First-principles data

trigonal ordered Hf0.5Zr0.5Fe2 (P-3m1) by PBEsol+DMFT => Sommerfeld coefficient γ 35.19 mJ/(mol K²)
monoclinic Hf4ZrTiN2 (C2/m) by PBEsol+DMFT => Sommerfeld coefficient γ 11.744 mJ/(mol K²)
hexagonal ZrCrAlC (P-6m2) by PBEsol+DMFT => Sommerfeld coefficient γ 12.424 mJ/(mol K²)
tetragonal Ti4CrPd3 (P4/mmm) by PBEsol+DMFT => Sommerfeld coefficient γ 29.480 mJ/(mol K²)
monoclinic V4CN (C2/m) by PBEsol+DMFT => Sommerfeld coefficient γ 9.990 mJ/(mol K²)
orthorhombic WRuCoPd (Pmmm) by PBEsol+DMFT => Sommerfeld coefficient γ 18.160 mJ/(mol K²)
TiCo4Ga (F-43m) by PBEsol+DMFT => Sommerfeld coefficient γ 31.614 mJ/(mol K²)
inverse perovskite Ti3InN by PBEsol+DMFT => Sommerfeld coefficient γ 13.940 mJ/(mol K²)
CoMg (Pm-3m) by PBEsol+DMFT => Sommerfeld coefficient γ 17.922 mJ/(mol K²)
tetragonal PbNiBiF (P4/nmm), uniaxial strain ε = +1.5% along [001] by PBEsol+DMFT => Sommerfeld coefficient γ 7.932 mJ/(mol K²)
hexagonal IrCo2Ni (P-6m2) by PBEsol+DMFT => Sommerfeld coefficient γ 47.04 mJ/(mol K²)
Hf2V2C3N (R-3m) by PBEsol+DMFT => Sommerfeld coefficient γ 6.184 mJ/(mol K²)
cubic MnGa12 (Im-3) by PBEsol+DMFT => Sommerfeld coefficient γ 23.00 mJ/(mol K²)
hexagonal PdNiBi (P-62m) by PBEsol+DMFT => Sommerfeld coefficient γ 4.086 mJ/(mol K²)
monoclinic Nb3NiO8 (Cm), with the lattice vectors of V3NiO8 by PBEsol+DMFT => Sommerfeld coefficient γ 26.12 mJ/(mol K²)
orthorhombic PdCuAsSeS (Cmc21) by PBEsol+DMFT => Sommerfeld coefficient γ 5.285 mJ/(mol K²)